We ran DFT (r2SCAN) on ZnMg4O5 (C2/m, No. 12) (at 300 kelvin) and found that its median mean free path of heat-carrying phonons is 53 nm, its median velocity of the phonons responsible for heat conduction is 5.0 km/s and its median τph (heat carriers) is 11 ps. When Ca5GaAl4Si5 (P-6m2) is calculated with DFT (r2SCAN), the mean ε2 over 800–2500 nm (interband only, no Drude term) is 13. When CrPd5P (P4/mmm) is calculated with DFT (r2SCAN), the fractional change in magnetic moment per fractional change in volume is 0.47 and the incompressibility K is 170 GPa. When HgPb4F10 (R-3m, No. 166) is calculated with DFT (r2SCAN), the energy above the hull (EAH) is 5 meV atom⁻¹, the cohesive energy of the solid is 3.73 eV per atom, the density is 8.09 g/cc and the spin-orbit-corrected formation energy per atom is -2.259 eV per atom. When As substituting for V in tetragonal zircon BiVO4 (I41/amd) (1 in 6) is calculated with hybrid DFT (HSE06), the theoretical widest gap in the density of states around EF is 3.829 eV and the theoretical E_LUMO − E_HOMO is 3.829 eV. We ran r²SCAN+U on TiGe2O4 (P42/mbc, No. 135) and found that its magnetic moment is 0.00 μ_B/atom. When Pt3Nb2S8 (Pbam, No. 55) is calculated with DFT (r2SCAN), the volume per atom is 20.6 A^3/atom. When Zn3Ru2Y (P6/mmm, No. 191) is calculated with PBEsol+DMFT, the largest screened d-shell local moment in the paramagnetic phase is 0.168 μ_B, the maximum equal-time d-shell moment is 1.441 μ_B and the quasi-particle mass in units of the bare band mass is 1.171. When Ga2TeS2 (Cc) (at 300 K) is calculated with r²SCAN+rVV10, the median mean free path of heat-carrying phonons is 82 nm, the median velocity of the phonons responsible for heat conduction is 2.0 km/s and the median τph (heat carriers) is 39 ps. We ran DFT (r2SCAN) on tetragonal Ni2BaAs2 (I4/mmm, No. 139) and found that its Vzz(Ba) is -5.01 ×10²¹ V/m², its Ba quadrupolar asymmetry parameter ηQ is 0.00, its size of the Ba NMR quadrupolar coupling CQ is 28.6 MHz, its position of the highest-frequency peak in the barium NQR spectrum is 14.3 MHz, its Vzz(Ni) is 0.84 ×10²¹ V/m² and its Ni quadrupolar asymmetry parameter ηQ is 0.00. We ran DFT (r2SCAN) on InHfRu2 (Fm-3m, No. 225) and found that its orbital-resolved DOS at EF for Ru 4d (eV⁻¹ per Ru atom) is 1.23, its orbital-resolved DOS at EF for Hf 5d (eV⁻¹ per Hf atom) is 0.50, its orbital-resolved DOS at EF for In 5s (eV⁻¹ per In atom) is 0.12 and its orbital-resolved DOS at EF for In 5p (eV⁻¹ per In atom) is 0.49. When cubic ScPt3(100) grown on cubic rubidium chloride (100) is calculated with r²SCAN+rVV10, the shortest nearest-neighbor distance across the interface is 2.69 Å and the interface dipole is 2.03 eV. When C4H8F4O2Te (C2/c, No. 15) is calculated with r²SCAN+rVV10, the C 2p orbital occupancy per atom is 2.7, the centroid of the occupied C 2p PDOS (E_VBM = 0) is -5.20 eV, the H 1s orbital occupancy per atom is 0.7, the centroid of the occupied H 1s PDOS (E_VBM = 0) is -5.09 eV, the O 2p orbital occupancy per atom is 4.5 and the centroid of the occupied O 2p PDOS (E_VBM = 0) is -4.02 eV. We ran DFT (r2SCAN) on IrNiSc2 (P4/mmm, No. 123) and found that its reflectance (λ = 450 nm) is 34 %, its reflectance (λ = 550 nm) is 37 %, its reflectance (λ = 633 nm) is 52 % and its reflectance (λ = 650 nm) is 55 %. When stannous oxalate (C2/c, No. 15) is calculated with r²SCAN+rVV10 and r²SCAN, the electron Fröhlich coupling constant is 7.35, the valence-band Fröhlich constant is 6.12 and the average LO phonon energy is 38 meV. When Mo2NiBaO8 (R-3, No. 148) is calculated with r²SCAN+U, the constant-volume specific heat capacity at 298 K is 0.439 J/g·K.